{"compound": "BaSr3Pd2O4F4", "space_group": "P4mm", "method": "HSE06", "theoretical band gap Eg [eV]": 0.4}
{"compound": "tetragonal MgPdPtZn", "space_group": "I-4m2", "method": "r2SCAN", "density of electronic states at εF [per eV per atom]": 0.20}